First-principles data

- AuSr8N4 (R-3m): r2SCAN+rVV10 shear modulus 16.9 GPa, Young's modulus 43.6 GPa, transverse contraction ratio 0.29, ρ 4.34 g cm⁻³, bulk modulus B 34.2 GPa, elastic anisotropy (universal index) 1.9